First-principles data

formula	space group	theory	result
CdSnO2	P4mm, tetragonal	rev-vdW-DF2	unit cell volume 69.61 Å³; number of formula units Z 1
Ag2Hg	P63/mmc, hexagonal	PET-OMAD-S (machine-learned potential)	unit cell volume 109.3 Å³; number of atoms in the cell 6
zinc-blende HgSe	-	r2SCAN	unit cell volume (Z = 4) 237.5 Å³
AgAuSn	I4mm, tetragonal	r2SCAN	unit-cell volume 119.9 Å³; number of formula units Z 2
ThFe4Al8	I4/mmm, tetragonal	PBEsol	unit-cell volume 378.5 Å³; number of atoms in the cell 26
ε-Ti2N	-	r2SCAN	unit-cell volume (6 atoms) 73.62 Å³; volume per atom 12.27 Å³
Mn3CrPt12	Im-3m, cubic	PBEsol	conventional cell volume (32 atoms) 463.3 Å³; volume per atom 14.48 Å³
InB5N3Sb3	C2, monoclinic	PBE+D3(BJ)	unit-cell volume 447.5 Å³; number of formula units Z 2